{"formula": "YCoSn2", "sg": "P-1", "xc": "r²SCAN", "per-atom electron population of the occupied Y(4d) states": 2.1, "occupied Y 4d band center relative to the Fermi level [eV]": -2.38, "per-atom electron population of the occupied Co(3d) states": 8.0, "occupied Co 3d band center relative to the Fermi level [eV]": -1.74, "per-atom electron population of the occupied Sn(5s) states": 1.4, "occupied Sn 5s band center relative to the Fermi level [eV]": -7.76}
{"formula": "Bi2ScO6", "sg": "P321", "xc": "r²SCAN", "DOS(E_F) [per eV per atom]": 0.22}
{"formula": "Mg9Si5", "sg": "R-3", "xc": "r²SCAN", "volume [Å3/atom]": 19.6}
{"formula": "Pt1 Si1 Ti1", "sg": "F-43m", "case": "temperature: 300", "xc": "Boltzmann equation in PET-MAD, on a structure that the potential relaxed and DFT didn't", "directionally averaged lattice contribution to the thermal conductivity at 300 K (MLFF + BTE) [W/(m K)]": 36.96, "largest eigenvalue of the κ_l tensor at 300 K (MLIP + BTE) [W/(m K)]": 36.96, "κ_L along the lowest-κ direction at 300 K (MLIP, BTE) [W/(m K)]": 36.96, "κ_ph anisotropy ratio (max/min, 300 K, MLFF + BTE)": 1.00, "orientation-averaged phonon thermal conductivity at 300 K excluding phonon-isotope scattering (BTE with MLIP force constants) [W/(m K)]": 38.35, "mean relative phonon linewidth at 300 K (BTE, machine-learning potential) [%]": 0.39}
{"formula": "Al2 As3 In1", "sg": "Cc", "case": "In-on-Al antisite defect (In_Al), 4a site at x = 0.0, y = 0.25, z = 0.5, growth conditions giving the lowest defect formation energy", "xc": "r²SCAN+rVV10 with HSE06 band edges", "formation energy with the Fermi level at midgap [eV]": 0.06}
{"formula": "Tl3Pu3HfS8", "sg": "R-3m", "xc": "r²SCAN+rVV10", "magnitude of the Pu spin magnetic moment with spin-orbit coupling [Bohr magnetons]": 4.53}
{"formula": "Ba2Nb5O9", "sg": "P4/mmm", "xc": "derived from the RPA on formation and cohesion (on r²SCAN's orbitals)", "RPA-calculated energy of formation per atom of oxygen [eV]": -4.91}
{"formula": "Co1 F9 Ga2", "sg": "C2/m", "xc": "r²SCAN+U shifted to the HSE06 gap", "long-wavelength limit of the optical refractive index n_∞": 1.47, "high-frequency relative permittivity": 2.16, "real part of the complex refractive index at 589 nm": 1.49, "optical anisotropy Δn in the long-wavelength limit": 0.054, "birefringence value (Δn) at λ = 589 nm": 0.062, "Abbe number V_d": 36}